Computed values

Q: What does r²SCAN+rVV10 give for Co2NiCu3As3 (No. 38)?
A: The total magnetic moment is 0.00 μB per formula unit.

Task: estimate the r2SCAN result for HgFeF5 (No. 15).
Answer: total magnetic moment 0.00 μB per formula unit